Simulation summary

| compound | symmetry | theory | self-trapping energy of the electron polaron [eV] | self-trapped electron level depth [eV] | Ti-site electron polaron level below the conduction band edge [eV] |
|---|---|---|---|---|---|
| Ti2O2(SO4)(OH)2·2H2O | #15 | r2SCAN+rVV10 | 1.28 | 2.76 | 2.76 |